[r2SCAN with spin-orbit coupling, by independent particles and with the shift to HSE06's gap, where absorption reaches 1 per μm] alpha-CsCl, at the r2SCAN+rVV10 geometry: computed optical bandgap (Eg^opt) = 6.67 eV; vs measured: band gap = 8.3 eV (CsCl type, mostly low-temperature values)
[r2SCAN+U with independent particles and HSE06's gap, where absorption reaches 1 per μm] orthoferrite SmFeO3, at the r2SCAN+U geometry (remark: 4f levels left out): computed optical bandgap (Eg^opt) = 3.75 eV; vs measured: optical gap = 2.06 eV